Simulation summary

Calculations on glassy Co70Nb12Si18 with DFT-r2SCAN (remark: a learned potential made the glass) yield a density of 8.139 g/cm³, a mean coordination of 12.49, a mean bond length of 2.567 Å and a formation energy of -0.103 eV/atom. With DFT-HSE06, we obtain for BaSrGaNbO6 (R-3m, #166) ((2,2) superlattice) a density of 6.357 g/cm³, a mean distance to the nearest neighbour of 2.144 Å, a lattice constant a of 5.634 Å, a lattice constant c of 27.57 Å, a mean distance from Ba to its 12 nearest neighbours of 2.829 Å and a mean distance from Sr to its 12 nearest neighbours of 2.803 Å. Calculations on Al32O47 (C2, #5) with DFT-r2SCAN yield a density of 3.95 g/cm³, an energy above competing phases of 25 meV/atom and a cohesive energy of 6.40 eV/atom. With DFT-PBEsol, we obtain for Co2RuNiCu3 (Fmm2) (I4mm order with 40% unlike pairs) a density of 9.879 g/cm³ and a mean distance to the nearest neighbour of 2.459 Å. With DFT-r2SCAN, we obtain for CuRhSe4 (P2_1/c, #14) a density of 7.09 g/cm³, an energy above competing phases of 5 meV/atom, a cohesive energy of 3.58 eV/atom and a states at Fermi level of 0.31 per eV per atom. Calculations on Ta2W3Ru4 (P-3m1, #164) with DFT-PBEsol yield a density of 15.90 g/cm³, a mean distance to the nearest neighbour of 2.606 Å, a lattice constant a of 4.413 Å, a lattice constant c of 8.160 Å and a mean distance from the Ru site to its 8 nearest neighbours of 2.734 Å. Calculations on YMg2Ag2 (I4/mmm, #139) with DFT-r2SCAN (remark: elastically unstable) yield a density of 5.30 g/cm³. Calculations on Mg7CuO8 (R-3m, #166) with DFT-r2SCAN yield a density of 4.056 g/cm³, a mean distance to the nearest neighbour of 2.095 Å, a lattice constant a of 2.970 Å, a lattice constant c of 58.14 Å and a mean distance from the Cu site to its 6 nearest neighbours of 2.125 Å. With r2SCAN+U, we obtain for MgCrVO4 (Imma, #74) a density of 4.31 g/cm³ and an energy above competing phases of 5 meV/atom. Calculations on Tl4PbSe3 (I4/mcm) with r2SCAN+rVV10 yield a density of 9.27 g/cm³, an energy above competing phases of 8 meV/atom and a cohesive energy of 3.06 eV/atom. In the lab, Tl4PbSe3 (tetragonal, P4/ncc) shows a density of 9.067 g/cm³ (calculated from lattice parameters, X-ray). With DFT-r2SCAN, we obtain for ZrTiCo6Al4 (I4/mmm) a density of 6.618 g/cm³, a mean distance to the nearest neighbour of 2.514 Å, a lattice constant a of 4.143 Å, a lattice constant c of 17.56 Å, a mean distance from Ti to its 8 nearest neighbours of 2.598 Å and a mean distance from Zr to its 8 nearest neighbours of 2.598 Å. Calculations on As16Sb8Se76 glass with a learned potential (remark: the network and its density may be an artifact of the potential) yield a density of 4.413 g/cm³ and a number density of 32.509 atoms/nm³. With DFT-r2SCAN, we obtain for Mg2Nb2Sc (I4/mmm, #139) a density of 4.644 g/cm³, a mean distance to the nearest neighbour of 2.883 Å, a lattice constant a of 2.883 Å, a lattice constant c of 24.04 Å and a mean distance from the Nb site to its 12 nearest neighbours of 3.047 Å. Calculations on Fe6CoPt (Pm-3, #200) with DFT-r2SCAN yield a density of 9.83 g/cm³, an energy above competing phases of 75 meV/atom, a cohesive energy of 4.90 eV/atom and a states at Fermi level of 0.33 per eV per atom. Calculations on ordered In0.25Ga0.75As (P-43m, #215) with r2SCAN+rVV10 yield a density of 5.43 g/cm³, an energy above competing phases of 20 meV/atom and a cohesive energy of 3.40 eV/atom. With DFT-r2SCAN, we obtain for gamma-CaSO4 (P6_222, #180) a density of 2.55 g/cm³, an energy above competing phases of 13 meV/atom and a cohesive energy of 5.11 eV/atom. In the lab, it shows a density of 2.6 g/cm³ (β-anhydrite III). In the lab, CaSO4 (Cmcm) shows a cohesive energy of 2887.8 kJ/mol (298 K, standard enthalpy of atomisation).